According to DFT (r2SCAN), rutile-type RuO₂ (under biaxial strain of -2.25% in the (001) plane, other dimensions fixed) has a lowest zone-center optical phonon frequency (negative if imaginary) of 151.8 cm⁻¹.
According to DFT (PBEsol), AlN in F-43m (-1.5% biaxial strain in the (001) plane) has a lowest zone-center optical phonon frequency (negative if imaginary) of 659.3 cm⁻¹, a mean phonon thermal conductivity κ_ph at a temperature of 300 K of 311.5 W/m·K, a lattice thermal conductivity perpendicular to the c axis at 300 K of 306.5 W/m·K, a lattice thermal conductivity parallel to c (300 K) of 321.4 W/m·K and a κ_l,avg (300 K, no isotope scattering) of 312.0 W/m·K. Measurements on unstrained AlN (2H, P63mc) find a thermal conductivity of 2.85 W/(cm K). Measurements on unstrained AlN (wurtzite, P63mc) find a thermal conductivity of 180 W/(m K) (ceramic).
According to SevenNet-l3i5 (machine-learned potential), rhombohedral Zn₂Mg₂CdSe₅ in R3m, No. 160 has a lowest zone-center optical phonon frequency (negative if imaginary) of 27.34 cm⁻¹.
At the rVV10 level, hexagonal WNbSe₂Te₂ in P6̄m2, No. 187 shows a lowest zone-center optical phonon frequency (negative if imaginary) of 20.13 cm⁻¹.
At the PET-OMat-S+D3(BJ) (machine-learned potential) level, tetragonal TiHfO₄ in I4₁md, No. 109 (under uniaxial strain of +1.2% in the [001] direction) shows a lowest zone-center optical phonon frequency (negative if imaginary) of 59.68 cm⁻¹.
At the MACE-MPA-0 (machine-learned potential) level, Ti3Pd5 in P4/mmm (+3% biaxial strain in the (001) plane) shows a lowest zone-center optical phonon frequency (negative if imaginary) of 52.36 cm⁻¹.
At the DFT (PBEsol) level, rhombohedral K₃Rb₃TeS₂Se₃ in R3, No. 146 (under uniaxial strain of +1.5% in the [11̄00] direction) shows a lowest zone-center optical phonon frequency (negative if imaginary) of 26.52 cm⁻¹.
At the PET-OMAD-S (machine-learned potential) level, Na2HfCl2Br4 in C2/m shows a lowest zone-center optical phonon frequency (negative if imaginary) of 31.51 cm⁻¹.
According to PET-OMAD-S (machine-learned potential), KLiGa2S4 in I-4 has a lowest zone-center optical phonon frequency (negative if imaginary) of 78.34 cm⁻¹.
According to DFT (r2SCAN), orthorhombic Al₂SrTe₄ in Cccm, No. 66 has a lowest zone-center optical phonon frequency (negative if imaginary) of 34.50 cm⁻¹, a mean phonon thermal conductivity κ_ph at a temperature of 300 K of 1.562 W/m·K and a κ_l,avg (300 K, no isotope scattering) of 1.577 W/m·K.
According to DFT (PBEsol), orthorhombic CuSr₂O₃ in Immm, No. 71 (+2% [001] uniaxial strain, lateral dimensions fixed) has a lowest zone-center optical phonon frequency (negative if imaginary) of 114.4 cm⁻¹.
At the PET-OMAD-S (machine-learned potential) level, rhombohedral TaCaP₂ in R3̄m, No. 166 shows a lowest zone-center optical phonon frequency (negative if imaginary) of 142.9 cm⁻¹.
According to hybrid DFT (HSE06), WMnAl in I4mm (on the lattice of CrMnAl) has a lowest zone-center optical phonon frequency (negative if imaginary) of 269.8 cm⁻¹.
At the DFT (PBEsol) level, trigonal SnPb₂STe₂ in P3m1, No. 156 (biaxially strained by +0.8% in the (0001) plane) shows a lowest zone-center optical phonon frequency (negative if imaginary) of 17.46 cm⁻¹.
At the DFT (r2SCAN) level, tetragonal ZnCr₆Si in P4/mmm, No. 123 (remark: doubtful) shows a lowest zone-center optical phonon frequency (negative if imaginary) of 135.2 cm⁻¹.
According to DFT (PBEsol), orthorhombic BiGaO₄ in Cmmm, No. 65 (remark: doubtful) has a lowest zone-center optical phonon frequency (negative if imaginary) of 88.61 cm⁻¹.